Calculated properties

| Crystal | Space group | Method | Result |
|---|---|---|---|
| Mg<sub>2</sub>Co<sub>3</sub>O<sub>8</sub> | #166 | DFT (r2SCAN) | volume of the unit cell (hexagonal axes, Z = 3) 377.9 Å³ |
| rock-salt YSb | #225 | DFT (PBEsol) | cell volume 228.8 Å³; number of formula units Z 4 |
| BaLaPd<sub>2</sub>Ga<sub>2</sub> | #164 | r2SCAN+SOC | cell volume (6 atoms) 150.5 Å³ |
| TaCo<sub>4</sub>Al<sub>5</sub> | #123 | DFT (r2SCAN) | volume of the conventional unit cell (Z = 1) 122.9 Å³ |
| α-WO<sub>3</sub> | #129 | PET-OMat-S (machine-learned potential) | volume of the unit cell (8 atoms) 114.8 Å³; volume per atom 14.35 Å³ |
| La2Ni2SiAs | P-6m2 | hybrid DFT (HSE06) | conventional cell volume 123.1 Å³; number of formula units Z 1 |
| Bi<sub>3</sub>SbS<sub>4</sub>O<sub>4</sub> | #38 | hybrid DFT (HSE06) | unit cell volume 442.4 Å³; number of formula units Z 2 |
| Sr<sub>3</sub>CaMn<sub>2</sub>O<sub>8</sub> | #99 | r2SCAN+U | unit cell volume 174.9 Å³; number of formula units Z 1; volume per atom 12.49 Å³ |
| Co5Ge3C | P63/mcm | DFT (PBE) | unit cell volume 205.7 Å³; number of formula units Z 2 |
| BaCaZr<sub>2</sub>O<sub>6</sub> | #44 | DFT (r2SCAN) | volume of the conventional unit cell 279.6 Å³; number of formula units Z 2; volume per atom 13.98 Å³ |
| Nb<sub>2</sub>IrCu | #25 | DFT (PBEsol) | conventional cell volume (Z = 1) 60.53 Å³ |
| purple plague (AuAl<sub>2</sub>) | - | DFT (LDA) | volume of the unit cell 211.8 Å³; number of formula units Z 4 |
| LuTiNO<sub>2</sub> | #24 | hybrid DFT (HSE06) | unit-cell volume 223.8 Å³; number of atoms in the cell 20 |
| CdZnSb<sub>2</sub> | #29 | DFT (r2SCAN) | unit cell volume 428.5 Å³; number of formula units Z 4 |
| InYO<sub>2</sub> | #47 | DFT (r2SCAN) | cell volume V (4 atoms) 58.07 Å³ |
| CaMgTe<sub>2</sub> | #122 | hybrid DFT (HSE06) | volume of the conventional unit cell 621.0 Å³; number of atoms in the cell 16 |